formula	symmetry	system	functional	result
In$_{2}$Si$_{2}$O$_{7}$	C2/m	-0.8% uniaxial strain along [010]	r2SCAN meta-GGA	lowest Γ-point phonon frequency excluding acoustic modes (imaginary reported as negative) 110.1 cm^-1; ε$_{∞}$ (isotropic average) 3.223; long-wavelength index of refraction (isotropic average) 1.795
Na$_{6}$Ga$_{2}$As$_{3}$P	Cm	-	r2SCAN+D4	electron effective mass m* 0.55 m_0
Ni2GeO4	Fd-3m	-	r2SCAN+U	electron effective mass m* 0.35 m_0
Cs$_{2}$PuO$_{3}$	Cmc2$_{1}$	-	HSE06 hybrid DFT	calculated E$_{g}$ (direct) 3.17 eV